Calculations on AgF$_8$Li$_2$Ru (Cmmm, no. 65) with r2SCAN meta-GGA yield a unit cell volume of 290.6 Å³ and a number of formula units Z of 2.
Calculations on Cs3RbAg2F9 (P-3m1) with r2SCAN meta-GGA yield a unit cell volume of 291.0 Å³, a number of formula units Z of 1 and a volume per atom of 19.40 Å³.
With DFT (PBEsol), we obtain for B$_2$CoNiTa$_2$ (Pmc2$_1$, no. 26) a unit cell volume (Z = 2) of 128.2 Å³ and a volume per atom of 10.68 Å³.
Calculations on RaNb2F11 (Ibam) with r2SCAN meta-GGA yield a unit cell volume of 985.0 Å³, a number of atoms in the cell of 56 and a volume per atom of 17.59 Å³.
Calculations on Na2CO3 (C2/m) with revPBE+D3(BJ) yield a unit cell volume (24 atoms) of 274.8 Å³.
Calculations on Ga4N3P (Pm) with HSE06 hybrid DFT yield a unit cell volume of 106.7 Å³ and a number of atoms in the cell of 8.
With r2SCAN meta-GGA, we obtain for HgMg$_3$S$_2$Se$_2$ (R3m, no. 160) a unit cell volume (hexagonal axes) of 606.5 Å³ and a number of formula units Z of 3.
With HSE06 hybrid DFT, we obtain for CdPb$_5$S$_6$ (P$\bar{3}$m1, no. 164) a unit cell volume of 305.2 Å³ and a number of atoms in the cell of 12.
With PET-MAD-S 1.6 (machine-learned potential), we obtain for NbW (Cmmm, no. 65) a unit cell volume (4 atoms) of 67.69 Å³ and a volume per atom of 16.92 Å³.
With r2SCAN+rVV10, we obtain for AsBiSe$_3$ (P2$_1$/m, no. 11) a unit cell volume (10 atoms) of 308.1 Å³.
Calculations on CSi$_7$ (Amm2, no. 38) with DFT (PBEsol) yield a unit cell volume (Z = 2) of 276.5 Å³.
With DFT-LDA, we obtain for InNi$_2$Sb (P2$_1$, no. 4) a unit cell volume (Z = 2) of 125.2 Å³.
With DFT (PBEsol), we obtain for half-Heusler GePdTi a unit cell volume (Z = 4) of 203.8 Å³ and a volume per atom of 16.98 Å³.
Calculations on BeBi$_4$CdSn$_2$ (I$\bar{4}$, no. 82) with HSE06 hybrid DFT yield a unit cell volume of 546.4 Å³, a number of atoms in the cell of 16 and a volume per atom of 34.15 Å³.
Calculations on Cl$_4$CuI$_2$Sr$_2$ (I4/mmm, no. 139) with CHGNet 0.3.0 (machine-learned potential) (remark: doubtful: it relaxed to a cell whose proportions differ from the given one's by over 8%) yield a unit cell volume (18 atoms) of 581.0 Å³.
With r2SCAN+rVV10, we obtain for As$_3$Sb$_4$Se (Pm, no. 6) a unit cell volume of 205.4 Å³ and a number of atoms in the cell of 8.
Calculations on GdAgAl$_4$Ge$_2$ (R-3m) with HSE06 hybrid DFT yield a unit cell volume (hexagonal axes, 24 atoms) of 481.7 Å³.
With DFT (PBEsol), we obtain for MgZn3Cd2S2Se4 (Cm) a unit cell volume of 568.4 Å³ and a number of formula units Z of 2.
Calculations on AlBeCuMgS$_4$ (Pc, no. 7) with r2SCANh yield a unit cell volume of 292.8 Å³ and a number of atoms in the cell of 16.
Calculations on sodium niobium oxide (I4$_1$, no. 80) with r2SCAN meta-GGA yield a unit cell volume (40 atoms) of 643.6 Å³ and a volume per atom of 16.09 Å³.
Calculations on ordered Ba$_{0.5}$Ca$_{1.5}$Zn (P4mm, no. 99) with r2SCAN meta-GGA yield a unit cell volume of 198.2 Å³, a number of atoms in the cell of 6 and a volume per atom of 33.03 Å³.
Calculations on Hg$_2$LiSe$_2$Te$_2$Tl (C2, no. 5) with MACE-MPA-0 (machine-learned potential) yield a unit cell volume of 521.6 Å³ and a number of atoms in the cell of 16.
Calculations on Ga$_2$O$_4$Sc (C2/m, no. 12) with HSE06 hybrid DFT yield a unit cell volume of 398.2 Å³, a number of formula units Z of 4 and a volume per atom of 14.22 Å³.
Calculations on As$_2$Fr$_4$Zn (R$\bar{3}$m, no. 166) with optB86b-vdW yield a unit cell volume (hexagonal axes) of 969.8 Å³ and a number of atoms in the cell of 21.
With r2SCAN meta-GGA, we obtain for BaLaNbO$_5$ (P6$_3$/mmc, no. 194) a unit cell volume (Z = 2) of 272.6 Å³ and a volume per atom of 17.04 Å³.
Calculations on AgBa$_2$Cu$_3$O$_4$ (C2/m, no. 12) with DFT (PBEsol) yield a unit cell volume (Z = 2) of 330.5 Å³ and a volume per atom of 16.52 Å³.
With r2SCAN+rVV10, we obtain for Ca$_4$Li (R$\bar{3}$m, no. 166) a unit cell volume (hexagonal axes, Z = 3) of 584.4 Å³ and a volume per atom of 38.96 Å³.
Calculations on CGe$_4$Si$_3$Sn$_2$ (R3m, no. 160) with PET-OMAD-S (machine-learned potential) yield a unit cell volume (hexagonal axes, Z = 3) of 642.0 Å³.
With BEEF-vdW, we obtain for Pb5SnZnSe7 (R3m) a unit cell volume (hexagonal axes) of 1244 Å³ and a number of formula units Z of 3.
Calculations on MnNiSi (Pnma, no. 62) with DFT (PBEsol) yield a unit cell volume of 137.7 Å³, a number of formula units Z of 4 and a volume per atom of 11.48 Å³.
Calculations on L10 NiPt with DFT (PBE) yield a unit cell volume of 27.03 Å³, a number of atoms in the cell of 2 and a volume per atom of 13.51 Å³.
With optB86b-vdW, we obtain for LaCuGa2Al4 (P4/mmm) a unit cell volume of 148.4 Å³ and a number of atoms in the cell of 8.